Calculated properties

[DFT-HSE06] Sr2NiCu (R3m): unit cell volume (hexagonal axes) = 366.6 Å³, number of atoms in the cell = 12